Calculated properties

Formula & Space group & Case & measured & Theory & Remark & Result \\
\hline
orthorhombic KAuO$_2$(010)/cubic SrTiO$_3$(110) & - & - & - & r2SCAN+rVV10 & - & separation work 0.275 J m⁻²; d$_{min}$ (film–substrate) 2.65 Å; interface dipole potential step ΔV -1.34 eV \\
TiVGaC & P-6m2, hexagonal & - & - & DFT (r2SCAN) & - & bare Drude plasma energy 2.95 eV; minimum principal-axis bare plasma energy ħω_p,min 2.23 eV; lowest-energy plasmon 17.43 eV; solar-weighted absorptance of an optically thick sample 47 %; visible light transmittance of a 10 nm film 23 %; hyperbolic spectral bandwidth Δ(ħω) 0.00 eV \\
cubic Xe(111)/orthorhombic Ca$_3$SiO(110) junction & - & - & - & r2SCAN+rVV10 with HSE06 band edges & - & valence-band offset (film minus the substrate) -6.03 eV; conduction-band offset (film minus the substrate) 0.38 eV \\
hexagonal lanthana & - & nitrogen–germanium defect pair (N$_\text{O}$–Ge$_\text{La}$) & - & hybrid DFT (HSE06) & - & metastable (0/1-) acceptor level above the valence band 4.22 eV; metastable (0/1-) acceptor level below the conduction band 1.08 eV \\
Ruddlesden-Popper Sr$_2$HfO$_4$ & - & niobium on the hafnium site (Nb$_\text{Hf}$) & - & hybrid DFT (HSE06) & The perfect crystal gains by a distortion that a defect or a carrier set off in another calculation, so it is probably unstable at 0 K, and these numbers are for the undistorted form & (1+/0) donor level above the valence band 3.84 eV; (1+/0) donor level below the conduction band 1.43 eV; (0/1-) acceptor level above the valence band 4.62 eV; (0/1-) acceptor level below the conduction band 0.65 eV; (1-/2-) double acceptor level above the valence band 5.11 eV; (1-/2-) double acceptor level below the conduction band 0.16 eV \\
orthorhombic copper monosulfide & Cmcm, orthorhombic & - & - & r2SCAN+SOC & The undoped crystal's own electrons and holes change the coefficient by 10 μV/K or more up to 10²¹ per cm³ at 300 K, up to 10²¹ at 600 K and up to 10²¹ at 900 K, and the second set's often at heavier doping and lower temperature too. Those values hang on the overlap, and on giving electrons and holes the same relaxation time. r2SCAN can close a real gap. HSE06 gives these bands no gap & carrier concentration n = p in the undoped material at 300 K 7e+21 cm^-3; carrier concentration n = p in the undoped material at 600 K 7e+21 cm^-3; carrier concentration n = p in the undoped material at 900 K 7e+21 cm^-3 \\
CsCuHfSe$_3$ & Pnma, orthorhombic & - & - & r2SCAN+rVV10 & - & atomic volume 27 A^3/atom \\
Rb$_2$OSeCl$_4$ & Cmcm, orthorhombic & - & - & r2SCAN+rVV10 & - & avg. Bader charge (Rb) 0.88 e; avg. Bader charge (O) -1.00 e; avg. Bader charge (Se) 1.64 e; avg. Bader charge (Cl) -0.60 e \\
Mn$_2$CoH$_6$ & Fm-3m, cubic & - & - & DFT (r2SCAN) & - & E$_{form}$ -0.1 eV/atom \\
RuIr & Pmmn, orthorhombic & - & - & DFT (r2SCAN) & - & imaginary part of the interband dielectric function at 0.5 eV 82; imaginary part of the interband dielectric function at 0.75 eV 51; imaginary part of the interband dielectric function at 1 eV 36; imaginary part of the interband dielectric function at 1.25 eV 43; imaginary part of the interband dielectric function at 1.5 eV 41; imaginary part of the interband dielectric function at 2 eV 40 \\
film of hexagonal Ti(0001) on cubic HfO$_2$(110) & - & - & - & r2SCAN+rVV10 with HSE06 band edges & this method failed a lab check: a barrier's change between two metals on one substrate & electron Schottky barrier 0.78 eV; hole Schottky barrier 4.65 eV \\
MgIn$_2$SnAs$_4$ & I-42m, tetragonal & negative charge carriers (e⁻) & - & HSE06+SOC & - & Seebeck coefficient α for a doping density of 1e+18/cm³ at 600 K -243 μV K⁻¹; Seebeck coefficient α for a doping density of 1e+19/cm³ at 600 K -94 μV K⁻¹ \\
LaRhPdSnAs & P4/nmm, tetragonal & - & - & DFT (r2SCAN) & - & atomic volume 21 A^3/atom \\
LaYCo$_2$O$_6$ & Pmc2$_1$, orthorhombic & - & - & r2SCAN+U & - & electron occupation of the 5d subshell per lanthanum atom 1.2; lanthanum 5d band centre (filled states only, valence band top at zero) -2.87 eV; electron occupation of the 4f subshell per lanthanum atom 0.2; lanthanum 4f band centre (filled states only, valence band top at zero) -1.82 eV; electron occupation of the 4d subshell per yttrium atom 1.1; yttrium 4d band centre (filled states only, valence band top at zero) -2.96 eV \\
C$_2$H$_6$OSe & P-1, triclinic & - & - & hybrid DFT (HSE06) & - & calculated direct band gap 5.22 eV; calculated E$_{gap}$ with SO coupling 5.15 eV \\
BaNiNp$_2$S$_4$ & Cmcm, orthorhombic & - & - & DFT (r2SCAN) & - & V$_{zz}$(Ba) -5.22 ×10²¹ V/m²; quadrupole asymmetry parameter for barium 0.99; Ba quadrupolar coupling magnitude 29.8 MHz; Ba NQR frequency ν$_{NQR}$ (highest line) 17.1 MHz; V$_{zz}$(Ni) 2.35 ×10²¹ V/m²; quadrupole asymmetry parameter for nickel 0.07 \\
triclinic CuSbO3F & P-1 & - & - & DFT (r2SCAN) & - & 1D u$_{rms}$(Cu) at 0 K 0.042 Å; 1D u$_{rms}$(Sb) at 0 K 0.031 Å; 1D u$_{rms}$(O) at 0 K 0.057 Å; 1D u$_{rms}$(F) at 0 K 0.061 Å \\
ytterbium arsenide (YbAs) & Fm-3m, cubic & - & C11 250.5 GPa (NaCl structure, single crystal, Brillouin scattering), C12 147.8 GPa (NaCl structure, single crystal, Brillouin scattering) & rev-vdW-DF2 & - & G$_{iso}$ 32.1 GPa; orientation-averaged Young's modulus 82.3 GPa; aggregate Poisson's ratio 0.280; C$_{11}$ 157 GPa; C$_{12}$ 14.9 GPa; C$_{13}$ 14.9 GPa \\
HfSiO4 & I41/amd & Si on Hf's site next to Si on Hf's site & - & hybrid DFT (HSE06) & - & (0/2-) transition level above the valence band 4.04 eV; (0/2-) transition level below the conduction band 3.20 eV \\
La15GdO24 & C2 & at 300 K & - & DFT (r2SCAN) & - & frequency ω at which the normalized cumulative κ$_L$ of 100 nm grains reaches 50% 57 cm⁻¹; frequency ω at which the normalized cumulative κ$_L$ of 100 nm grains reaches 90% 129 cm⁻¹ \\
Li2(OH)I & Pnma & interstitial Li, in the growth that favours it most & - & r2SCAN with HSE06 band edges & further charges may be stable & formation energy for E$_F$ in the middle of the band gap 0.84 eV \\
B20 PtAl & - & - & formation enthalpy -1.04 eV/atom (298 K) & AM05 & - & E$_{form}$ -1.0 eV/atom \\
K$_5$PdO$_2$Br & P4/mmm, tetragonal & neutral palladium-on-bromine antisite defect (Pd$_\text{Br}$), 36-atom cell & - & r2SCAN+rVV10 & - & net magnetic moment of the simulation cell (spin only) 1 μB; maximum atom-resolved spin moment 0.119 μB \\
Zr$_6$FeAl$_2$/4H-SiC(0001) metal-semiconductor junction & - & - & - & r2SCAN with HSE06 band edges & this method failed its lab check & electron Schottky barrier 0.70 eV; hole Schottky barrier 2.44 eV \\
calcium orthostannate (Ca$_2$SnO$_4$) & Imma, orthorhombic & tin-site vacancy (V$_\text{Sn}$) & - & r2SCAN with HSE06 band edges & further charges may be stable & number of unpaired electrons in the -4 charge state 0.00 \\
MgCu$_3$Ga$_3$ & R-3, rhombohedral & - & - & DFT (r2SCAN) & - & E$_{form}$ -0.1 eV/atom \\
alpha-quartz-type gallium arsenate & - & molybdenum on the arsenic site (Mo$_\text{As}$) & - & r2SCAN with HSE06 band edges & further charges may be stable & 0–0 transition energy for hole capture starting from charge state -1 4.41 eV; Franck–Condon shift for hole capture at charge -1 2.15 eV; mean phonon energy ħω for hole capture at q = -1 37 meV; lower bound to the Huang-Rhys S factor for hole capture at a centre in charge state -1 57.6; classical nonradiative hole-trapping barrier (defect charge -1 before capture) 0.60 eV; emission peak energy for radiative hole capture in charge state -1 2.26 eV \\
melt-quenched amorphous Al$_{0.68}$Ba$_{0.32}$O$_x$ & - & - & - & r2SCAN+rVV10 & a learned potential made the glass; this method failed its lab check; its conductivities tend to be low & 100 K thermal conductivity by the Allen-Feldman (AF) method 0.350 W/m-K; 150 K thermal conductivity by the Allen-Feldman (AF) method 0.489 W/m-K; 200 K thermal conductivity by the Allen-Feldman (AF) method 0.588 W/m-K; 250 K thermal conductivity by the Allen-Feldman (AF) method 0.659 W/m-K; 400 K thermal conductivity by the Allen-Feldman (AF) method 0.777 W/m-K; 500 K thermal conductivity by the Allen-Feldman (AF) method 0.815 W/m-K \\
La$_2$NiPtO$_6$ & C2/m, monoclinic & - & - & r2SCAN+U and HSE06 & - & position of the strongest infrared absorption band 576 cm⁻¹; integrated IR intensity (strongest peak) 1123 km/mol; summed IR intensity ΣI_IR 7431 km/mol; highest LO frequency of the IR-active modes 688 cm⁻¹ \\
orthorhombic AlCl2F & Immm & - & - & r2SCAN+rVV10 & - & ΔE$_{hull}$ 22 meV atom⁻¹; E$_{coh}$ per atom 4.33 eV/atom; density 2.70 g/cm³ \\
CoRhF$_6$ & R-3, rhombohedral & (11-20) slab, 9.9 Å film & - & r2SCAN+rVV10 & - & maximum atom-resolved spin moment 2.996 μB \\
cubic LaZn(111)/cubic LaMg$_2$(111) & - & - & - & r2SCAN+rVV10 & - & separation work 1.87 J m⁻²; d$_{min}$ (film–substrate) 2.69 Å; contact potential difference (CPD) 0.273 eV \\